Crystal, Space group, Method, Result
monoclinic Li₄BiRhO₆, "C2, No. 5", r2SCAN, phonon entropy at 50 K 12 J/(mol K); phonon entropy at 100 K 47 J/(mol K); phonon entropy at 200 K 139 J/(mol K); phonon entropy at 298 K 224 J/(mol K); phonon entropy at 600 K 408 J/(mol K); phonon entropy at 1000 K 554 J/(mol K)
spinel ZnIn₂O₄, "Fd3̄m, No. 227", "a learned potential, quasi-harmonic to first order, at constant pressure, without any electrons' part, on a structure that the potential relaxed and DFT didn't", C_p at room temperature (MLIP) 138.6 J/(mol K)